Simulation summary

Task: estimate the r2SCAN+SOC result for Ga₃AlAsSb₃ (P3m1, trigonal).
Answer: conventional cell volume 219.9 Å³, number of formula units Z 1 and volume per atom 27.49 Å³

Q: What does r2SCAN+rVV10 give for B₃N₂P (R32, rhombohedral)?
A: The conventional cell volume (hexagonal axes, 36 atoms) is 449.9 Å³.

Q: What does r²SCAN give for Zr3Al3N (Fd-3m)?
A: The conventional cell volume (112 atoms) is 1841 Å³.

Q: What does r2SCANh give for Cu₁₆ZnGa₁₅Se₁₆S₁₅At (P1, triclinic)?
A: The conventional cell volume is 1310 Å³, the number of formula units Z is 1 and the volume per atom is 20.47 Å³.